Computed values

Crystal	Symmetry	System	Method	Remark	Result
cubic ordered Mg0.75Hg0.25S	P-43m, no. 215	S vacancy	hybrid DFT (HSE06)	further charges may be stable	ε(2+/0) − Ev 1.63 eV; Ec − ε(2+/0) 1.35 eV
YAlO3	Pnma	Mg on Y's site	r2SCAN with HSE06 band edges	-	ε(0/1-) − Ev 1.12 eV; Ec − ε(0/1-) 6.24 eV
SmRh2B2C	I4/mmm	-	DFT (r2SCAN)	-	plasma frequency 4.61 eV; rms band velocity at the Fermi level 5.48 ×10⁵ m/s; ρλ 14.0 ×10⁻¹⁶ Ω m²; minimum unscreened plasma frequency 4.30 eV; largest intraband plasma frequency 4.76 eV; product of bulk resistivity and mean free path (ρ0λ) along the optimal axis 13.3 ×10⁻¹⁶ Ω m²
orthorhombic manganese boride Mn5B6	Cmmm, no. 65	(131) surface, terminated by B over Mn2B2	DFT (r2SCAN)	-	Mn magnetic moment (topmost sites, within atomic spheres) 2.84 Bohr magnetons
AgNb14O36	Immm	-	DFT (r2SCAN)	-	mean net atomic charge of Ag from Bader analysis 0.94 e; mean net atomic charge of Nb from Bader analysis 2.88 e; mean net atomic charge of O from Bader analysis -1.15 e
tetragonal rubidium gold hydride Rb2AuH5	I4mm, no. 107	(001) in-plane biaxial strain of +3.6%	HISS+SOC	-	lowest q = 0 optical phonon frequency ν_opt (minus sign if imaginary) 58.75 1/cm
hexagonal intermetallic PrAuIn	P-62m, no. 189	(11-21) surface, terminated by 2 Au over 2 Pr	DFT (r2SCAN)	-	work function 3.4 eV
orthorhombic intermetallic Ta5Zn	Cmmm, no. 65	-	DFT (r2SCAN)	-	tantalum 5d density of states at the Fermi energy per eV per tantalum atom 0.95; zinc 3d density of states at the Fermi energy per eV per zinc atom 0.031
orthorhombic intermetallic MgPdPtAu	Pmmm, no. 47	-	DFT (r2SCAN)	-	absorptive part of the interband relative permittivity at 3 eV 11; absorptive part of the interband relative permittivity at 5 eV 5.5
Mn3Al10	P63/mmc	As substituting for Al (12-fold site), 1 in 20	hybrid DFT (HSE06)	-	density of electronic states g(E) within roughly 0.4 eV on either side of the Fermi level 0.340 states/eV per atom; near-EF spin polarization -0.92 %; cell spin magnetic moment 19.37 Bohr magnetons; maximum site-projected spin moment 3.608 Bohr magnetons
cubic intermetallic Fe5Al8	I-43m, no. 217	Ga at infinite dilution	DFT (r2SCAN)	it replaces Al	dissolution energy at saturation 0.07 eV; ΔV 0.1 Å³ per solute atom
Gd3FeGaS7	P63	-	hybrid DFT (HSE06)	-	calculated direct band gap 2.74 eV
monoclinic sodium cerium thorium selenide Na2CeThSe4	P2/m, no. 10	-	r2SCAN+rVV10	-	shortest Th–Se distance 2.94 angstrom; shortest Na–Se distance 2.98 angstrom; shortest Ce–Se distance 2.99 angstrom
monoclinic sodium copper chromium sulfide NaCuCrS3	P2_1/m, no. 11	-	DFT (r2SCAN)	-	electric field gradient (EFG) Vzz at sodium nuclei 0.33 ×10²¹ V/m²; η of the EFG at Na 0.54; Na quadrupolar coupling magnitude 0.827 MHz; highest ν_NQR(Na) 0.433 MHz; electric field gradient (EFG) Vzz at copper nuclei 4.10 ×10²¹ V/m²; η of the EFG at Cu 0.63
B1 barium oxide	-	wavelength: 248, thickness: 2000, diameter: 80, bias: 5, gap: HSE06, bands: semilocal, permittivity: 34	HSE06, with r2SCAN's spin-orbit correction	with an input set by hand	calculated bandgap of the photodiode absorber 3.26 eV
Rb2AgYF6	Fm-3m	on the lattice of Rb2KYF6	hybrid DFT (HSE06)	-	calculated electronic band gap 5.0 eV